Simulation summary

r2SCAN meta-GGA predicts that hexagonal CuN₂₄Si₆Ta₁₅ in P6̄2m has a volume of the unit cell (Z = 1) of 504.2 Å³.
r2SCAN meta-GGA predicts that HfSi in I41/amd has a volume of the unit cell (Z = 8) of 270.1 Å³.
DFT (PBEsol) predicts that monoclinic Ag₂AuKS₂ in C2/c has a volume of the unit cell of 624.2 Å³ and a number of formula units Z of 4.
DFT (PBE) predicts that orthorhombic GeHfOs in Pnma has a volume of the unit cell of 201.8 Å³ and a number of formula units Z of 4.